First-principles data

tetragonal SrCoGa intermetallic (space group P4/nmm, No. 129) / MACE-MPA-0 (machine-learned potential) / bulk modulus B: 20 GPa
Ti5CrGa2 (space group P-4m2) / r²SCAN / bulk modulus B: 115 GPa
orthorhombic hafnium tantalum carbide HfTa₂C₂ (space group Immm, No. 71) / PET-OMAD-S (machine-learned potential) / bulk modulus B: 218 GPa
NaBeN (space group I41/acd) / r²SCAN / bulk modulus B: 81 GPa
hexagonal BaPd₂Sn intermetallic (space group P6₃/mmc, No. 194) / r²SCAN / bulk modulus B: 59 GPa
CaNiCuGa2 (space group I-4m2) / r²SCAN / bulk modulus B: 81 GPa
monoclinic Y₃NiPt₂ intermetallic (space group P2₁/m, No. 11) / r²SCAN / bulk modulus B: 99 GPa
V4Mo2Ru3 (space group P-3m1) / r²SCAN / bulk modulus B: 260 GPa
half-Heusler BiPdGd / LDA / bulk modulus B: 94 GPa
orthorhombic Hf₅C₄N (space group Immm, No. 71) / GGA-PBEsol / bulk modulus B: 256 GPa
monoclinic Ca₂SO₆H₂ (space group C2/c, No. 15) / r²SCAN / bulk modulus B: 60 GPa
C10H22O2Sn (space group P-1) / r2SCAN+rVV10 / bulk modulus B: 10 GPa
rhombohedral gold rhodium sulfide AuRhS₂ (space group R3̄m, No. 166) / r²SCAN / bulk modulus B: 116 GPa
tetragonal Fe₁₂CoNiPt₂ intermetallic (space group I4/mmm, No. 139) / PET-OMat-S (machine-learned potential) / bulk modulus B: 164 GPa
CaNb4O8 (space group Cm) / r²SCAN / bulk modulus B: 177 GPa
orthorhombic PtF₂Br₂ (space group Cmmm, No. 65) / LDA / bulk modulus B: 49 GPa
Zn4Se3S (space group R3m) / r²SCAN / bulk modulus B: 68 GPa
monoclinic Ba₈CaAu₄ intermetallic (space group C2/m, No. 12) / r²SCAN / bulk modulus B: 14 GPa
hexagonal yttrium gold germanide YAuGe (space group P6₃mc, No. 186) / r²SCAN / bulk modulus B: 101 GPa
monoclinic Ag₃ScAs₂O₈ (space group C2/m, No. 12) / r²SCAN / bulk modulus B: 99 GPa
trigonal Sr₂SeCl₂ (space group P3̄m1, No. 164) / r²SCAN / bulk modulus B: 36 GPa
rhombohedral K₆Na₂MnW₆O₂₄·12H₂O (space group R3̄m, No. 166) / r2SCAN+U / bulk modulus B: 37 GPa
YNi2Si2 (space group I4/mmm) / r²SCAN / bulk modulus B: 146 GPa
cubic In₄GeS₄ (space group Pa3̄, No. 205) / r2SCAN+rVV10 / bulk modulus B: 36 GPa